- intermetallic BaAg3Sn in I4mm: r²SCAN ε″ (interband, 3 eV) 7.4, ε″ (interband, 5 eV) 4.5
- ScCmO4 in P4/mmm: r²SCAN number of electrons in occupied 3d states per Sc atom 1.1, band center ε_3d − EF of occupied Sc states -3.12 eV, Cm 6d electron count per atom (filled states) 1.3, occupied Cm 6d band center relative to the Fermi level -3.73 eV, Cm 5f electron count per atom (filled states) 6.8, occupied Cm 5f band center relative to the Fermi level -2.24 eV
- NaNbO2F2 in P21/c: r²SCAN average net Bader charge per Na atom 0.91 e, average net Bader charge per Nb atom 2.96 e, average net Bader charge per O atom -1.16 e, average net Bader charge per F atom -0.77 e
- HfV4W in F-43m: PET-OMat-S (machine-learned potential) minimum optical phonon frequency ω_min at the Γ point (imaginary modes negative) 137.8 cm-1